Computed values

HSE run on a-Ta2O5, interstitial Cl atom (Cl_i) (remark: this method missed its lab check; a learned potential made the glass; often inside a band) finished: σ[ε_vert(0→+1) − E_VBM] over sites = 0.26 eV
HSE run on a-HfO2, Li dopant on a Hf site (LiHf) (remark: this method missed its lab check; a learned potential made the glass) finished: σ[ε_vert(-2→-3) − E_VBM] over sites = 0.13 eV
HSE run on a-Si2N2O, C dopant on an O site (CO) (remark: this method missed its lab check in oxides; a learned potential made the glass; often inside a band) finished: σ[ε_vert(+1→+2) − E_VBM] over sites = 0.55 eV
HSE run on a-Y2O3, O vacancy (VO) (remark: this method missed its lab check; a learned potential made the glass; only 2 of 6 sites gave a value) finished: σ[ε_vert(-1→-2) − E_VBM] over sites = 0.01 eV
HSE run on amorphous Al2O3, C on Al's site (remark: this method missed its lab check; a learned potential made the glass) finished: σ[ε_vert(0→+1) − E_VBM] over sites = 0.73 eV, σ[ε_vert(0→-1) − E_VBM] over sites = 0.74 eV
HSE run on a-InGaZnO4, P dopant on an O site (PO) (remark: this method missed its lab check; a learned potential made the glass) finished: σ[ε_vert(0→+1) − E_VBM] over sites = 0.42 eV, σ[ε_vert(-1→0) − E_VBM] over sites = 0.17 eV
HSE run on a-As2Se3, holes trapped by the film itself (remark: this method missed its lab check; a learned potential made the glass) finished: σ[ε_vert(+2→+1) − E_VBM] over sites = 0.39 eV, σ[ε_vert(+1→0) − E_VBM] over sites = 0.36 eV